First-principles data

[r2SCAN+SOC] C9H9Br2CuN2 in C2/m, #12, hole transport (remark: The undoped crystal's own electrons and holes change the coefficient by 10 μV/K or more up to 10¹⁹ per cm³ at 300 K, up to 10²¹ at 600 K and up to 10²¹ at 900 K, and the second set's often at heavier doping and lower temperature too. Those values, of which some even have their sign reversed, hang on the gap, and on giving electrons and holes the same relaxation time. r2SCAN usually makes a gap too narrow. HSE06 gives these bands a gap of 1.19 eV; The holes are so heavy that they may hop rather than move in bands, which the calculation assumes): Seebeck coefficient α for a doping density of 1e+18/cm³ at 900 K = -112 μV K⁻¹, Seebeck coefficient α for a doping density of 1e+19/cm³ at 900 K = -110 μV K⁻¹, Seebeck coefficient α for a doping density of 1e+20/cm³ at 900 K = -89 μV K⁻¹, Seebeck coefficient α for a doping density of 1e+21/cm³ at 900 K = 102 μV K⁻¹
[r2SCAN+SOC] magnesium ditantalate in P4_2/mnm, #136, electrons as charge carriers: Seebeck coefficient α for a doping density of 1e+18/cm³ at 900 K = -765 μV K⁻¹, Seebeck coefficient α for a doping density of 1e+19/cm³ at 900 K = -566 μV K⁻¹, Seebeck coefficient α for a doping density of 1e+20/cm³ at 900 K = -368 μV K⁻¹, Seebeck coefficient α for a doping density of 1e+21/cm³ at 900 K = -168 μV K⁻¹
[HSE06+SOC] Zr(AsO4)F in C2/m, electrons: Seebeck coefficient α for a doping density of 1e+18/cm³ at 900 K = -834 μV K⁻¹, Seebeck coefficient α for a doping density of 1e+19/cm³ at 900 K = -635 μV K⁻¹, Seebeck coefficient α for a doping density of 1e+20/cm³ at 900 K = -437 μV K⁻¹, Seebeck coefficient α for a doping density of 1e+21/cm³ at 900 K = -242 μV K⁻¹
[HSE06+SOC] Y2OS2 in P2_1/c, #14, hole transport: Seebeck coefficient α for a doping density of 1e+18/cm³ at 900 K = 727 μV K⁻¹, Seebeck coefficient α for a doping density of 1e+19/cm³ at 900 K = 529 μV K⁻¹, Seebeck coefficient α for a doping density of 1e+20/cm³ at 900 K = 334 μV K⁻¹, Seebeck coefficient α for a doping density of 1e+21/cm³ at 900 K = 162 μV K⁻¹